Formula  Symmetry  Theory  Result
AlCrO6Sc2  R3  r²SCAN+U  cell volume (hexagonal axes, 60 atoms) 610.2 Å³; volume per atom 10.17 Å³
Ba2Ag2Al2GaSn3  C2  DFT (PBEsol)  volume of the conventional unit cell 503.1 Å³; number of formula units Z 2
κ-BHf9Re4  -  r2SCAN meta-GGA  volume of the unit cell (Z = 2) 523.6 Å³; volume per atom 18.70 Å³
HfNa2Se3  C2/m  HSE06 hybrid DFT  volume of the conventional unit cell (Z = 4) 572.9 Å³
BaO6PtW  P312  DFT-LDA  unit cell volume (9 atoms) 132.3 Å³
SSe6TeZr4  P3m1  r²SCAN+D3(BJ)  cell volume (12 atoms) 309.6 Å³
Ti2Se  P4/nmm  r2SCAN meta-GGA  unit cell volume (Z = 2) 112.3 Å³; volume per atom 18.72 Å³
LiHfCoSn  F-43m  r2SCAN meta-GGA  cell volume V (16 atoms) 241.0 Å³
alpha-silver aluminate  -  DFT (PBEsol)  unit-cell volume (hexagonal axes) 131.5 Å³; number of formula units Z 3
BC2P  I-42d  r2SCAN meta-GGA  volume of the conventional unit cell (Z = 4) 129.0 Å³
CsRbLi2Cd2Te4  C222  DFT-LDA  cell volume 603.5 Å³; number of atoms in the cell 20
KNbNCl  P-6m2  DFT (PBEsol)  unit cell volume 130.2 Å³; number of formula units Z 2; volume per atom 16.27 Å³
AuHfPd2  I4/mmm  r2SCAN meta-GGA  unit cell volume (8 atoms) 131.8 Å³; volume per atom 16.48 Å³
GeIn2S2Te2  R3m  r²SCAN+rVV10  unit cell volume (hexagonal axes, Z = 3) 540.0 Å³
Cl8Fe7O18Sb10  P-1  r²SCAN+U+rVV10  volume of the unit cell 759.4 Å³; number of atoms in the cell 43
AuTe2Tl  I-4m2  r2SCAN meta-GGA  unit cell volume (8 atoms) 244.9 Å³
BiIPb2  R-3m  r2SCAN meta-GGA  volume of the unit cell (hexagonal axes, 12 atoms) 452.4 Å³; volume per atom 37.70 Å³
ordered Hf0.25Ti0.75O2  P-4m2  AM05  unit cell volume (12 atoms) 120.0 Å³
Sc8Ru2Sn  Imm2  r2SCAN meta-GGA  unit cell volume 470.1 Å³; number of atoms in the cell 22; volume per atom 21.37 Å³
Th2Te3O11  P21/c  r2SCAN meta-GGA  unit cell volume (64 atoms) 878.1 Å³
IrNb  P2/m  r2SCAN meta-GGA  cell volume V 95.53 Å³; number of atoms in the cell 6
AlAu3GeLa  P2/m  PET-OMat-S (machine-learned potential)  volume of the conventional unit cell 123.8 Å³; number of formula units Z 1; volume per atom 20.64 Å³
AgBe8Sn3Si4As16  I-4  r2SCAN meta-GGA  unit cell volume 1303 Å³; number of atoms in the cell 64
BaSnHf2O6  P4/mmm  DFT (PBEsol)  unit-cell volume (Z = 1) 141.1 Å³